{"compound": "RaMn2N2", "space_group": "I4/mmm", "method": "DFT-r2SCAN", "net magnetic moment [μB/atom]": 0.00}